Calculated properties

At the r2SCAN level, Zr3PbO4F6 (Fm-3m, #225) shows a unit cell volume of 1312 Å³, a number of formula units Z of 8 and a volume per atom of 11.71 Å³.

According to r2SCAN, PdEu2H4 (Pnma, #62) has a unit cell volume of 380.2 Å³ and a number of formula units Z of 4.